Computed values

When BePdF$_6$ (#2) is calculated with r2SCAN+rVV10, the unit cell volume is 179.4 Å³, the number of formula units Z is 2 and the volume per atom is 11.21 Å³.
When InPbIO6 (P312) is calculated with MACE-MPA-0 (machine-learned potential), the unit cell volume is 141.1 Å³ and the number of atoms in the cell is 9.
We ran vdW-DF-C09 on Cd$_4$SSe$_3$ (#123) and found that its unit cell volume is 173.3 Å³ and its number of formula units Z is 1.
When CrPdP (#189) is calculated with DFT-r2SCAN, the unit cell volume is 127.7 Å³ and the number of atoms in the cell is 9.
When Nb$_3$Ir (#223) is calculated with r2SCAN+rVV10, the unit cell volume (8 atoms) is 135.4 Å³.
We ran DFT-r2SCAN on V$_2$PtC (#194) and found that its unit cell volume is 93.68 Å³, its number of atoms in the cell is 8 and its volume per atom is 11.71 Å³.
We ran PBE+U on K2CoO2 (P21/c) and found that its unit cell volume is 397.8 Å³, its number of formula units Z is 4 and its volume per atom is 19.89 Å³.
We ran r2SCAN+U+rVV10 on Pb$_2$FeO$_3$Br (#129) and found that its unit cell volume (Z = 2) is 238.0 Å³.
When Pb$_7$SnTe$_8$ (#225) is calculated with DFT-PBEsol, the unit cell volume (64 atoms) is 2122 Å³.
We ran r2SCAN+U on Cr$_4$BO$_8$ (#62) and found that its unit cell volume is 482.0 Å³, its number of atoms in the cell is 52 and its volume per atom is 9.270 Å³.
We ran DFT-r2SCAN on Li$_2$InNiF$_8$ (#65) and found that its unit cell volume (24 atoms) is 263.3 Å³.
When BaSrTiF6 (C2/m) is calculated with r2SCAN+U, the unit cell volume is 559.8 Å³ and the number of formula units Z is 4.
When FeZrF$_6$ (#2) is calculated with r2SCAN+U, the unit cell volume (8 atoms) is 124.2 Å³ and the volume per atom is 15.53 Å³.
When MgZn$_3$O$_4$ (#121) is calculated with PET-OMat-S+D3(BJ) (machine-learned potential), the unit cell volume is 193.1 Å³ and the number of formula units Z is 2.
We ran PET-OMat-S (machine-learned potential) on CuAl$_3$ (#12) and found that its unit cell volume is 120.0 Å³ and its number of atoms in the cell is 8.
We ran PET-OMat-S (machine-learned potential) on NdPt2SiGe (I4mm) and found that its unit cell volume (Z = 2) is 186.7 Å³.